Simulation summary

orthorhombic BaAu$_4$Si$_2$ (space group Cmmm) by r2SCAN => unscreened plasma energy of free electrons 5.37 eV, least unscreened plasma energy over polarisations 5.21 eV, lowest plasmon 11.89 eV, sunlight absorbed by an opaque piece 42 %, daylight through a 10 nm film 25 %, width of hyperbolic range 0.00 eV
orthorhombic Y$_2$Ni$_2$Ga (space group Cmmm) by r2SCAN => unscreened plasma energy of free electrons 4.50 eV, least unscreened plasma energy over polarisations 3.03 eV, lowest plasmon 13.78 eV, plasmonic quality −ε1/ε2 at 633 nm 0.32, sunlight absorbed by an opaque piece 39 %, daylight through a 10 nm film 28 %
Ca2RhIn6 (space group P-3m1) by r2SCAN => unscreened plasma energy of free electrons 4.39 eV, least unscreened plasma energy over polarisations 4.19 eV, lowest plasmon 11.73 eV, plasmonic quality −ε1/ε2 at 633 nm 0.69, sunlight absorbed by an opaque piece 32 %, daylight through a 10 nm film 27 %
rhombohedral LaMg$_2$Au$_2$Sn$_2$ (space group R$\bar{3}$m) by r2SCAN => unscreened plasma energy of free electrons 4.26 eV, lowest plasmon 12.86 eV, sunlight absorbed by an opaque piece 48 %, daylight through a 10 nm film 20 %, width of hyperbolic range 0.00 eV, mean interband ε2 from 800 to 2500 nm 14
rhombohedral La$_3$Pd$_2$Pt$_7$ (space group R$\bar{3}$m) by r2SCAN => unscreened plasma energy of free electrons 3.01 eV, least unscreened plasma energy over polarisations 2.35 eV, plasmonic quality −ε1/ε2 at 633 nm 0.13, sunlight absorbed by an opaque piece 41 %, daylight through a 10 nm film 21 %, width of hyperbolic range 0.00 eV
monoclinic Ca$_3$Ir$_4$Al$_7$ (space group C2/m) by r2SCAN => unscreened plasma energy of free electrons 3.78 eV, least unscreened plasma energy over polarisations 2.88 eV, lowest plasmon 15.97 eV, plasmonic quality −ε1/ε2 at 633 nm 0.37, sunlight absorbed by an opaque piece 37 %, daylight through a 10 nm film 27 %
tetragonal TiMnGa$_2$ (space group P4/mmm) by r2SCAN => unscreened plasma energy of free electrons 4.33 eV, lowest plasmon 16.00 eV, sunlight absorbed by an opaque piece 46 %, daylight through a 10 nm film 26 %, width of hyperbolic range 0.00 eV, mean interband ε2 from 800 to 2500 nm 28
orthorhombic NdRhGe$_2$ (space group Cmcm) by r2SCAN => unscreened plasma energy of free electrons 4.96 eV, least unscreened plasma energy over polarisations 2.94 eV, lowest plasmon 15.78 eV, plasmonic quality −ε1/ε2 at 633 nm 0.09, sunlight absorbed by an opaque piece 45 %, daylight through a 10 nm film 35 %
monoclinic Cu$_5$Zn$_2$ (space group C2/c) by r2SCAN => unscreened plasma energy of free electrons 8.24 eV, least unscreened plasma energy over polarisations 7.20 eV, lowest plasmon 12.31 eV, plasmonic quality −ε1/ε2 at 633 nm 2.9, sunlight absorbed by an opaque piece 18 %, daylight through a 10 nm film 38 %
CaY2ScBi4 (space group P2/m) by r2SCAN+rVV10 => unscreened plasma energy of free electrons 2.92 eV, least unscreened plasma energy over polarisations 2.69 eV, lowest plasmon 13.69 eV, sunlight absorbed by an opaque piece 58 %, daylight through a 10 nm film 41 %, width of hyperbolic range 0.00 eV
orthorhombic Zr$_6$IrC$_4$ (space group Cmcm) by r2SCAN => unscreened plasma energy of free electrons 2.36 eV, least unscreened plasma energy over polarisations 1.75 eV, lowest plasmon 19.05 eV, sunlight absorbed by an opaque piece 47 %, daylight through a 10 nm film 33 %, width of hyperbolic range 0.00 eV
MgAg4Al2 (space group R-3m) by r2SCAN => unscreened plasma energy of free electrons 6.78 eV, least unscreened plasma energy over polarisations 6.09 eV, lowest plasmon 8.30 eV, plasmonic quality −ε1/ε2 at 633 nm 0.76, sunlight absorbed by an opaque piece 25 %, daylight through a 10 nm film 24 %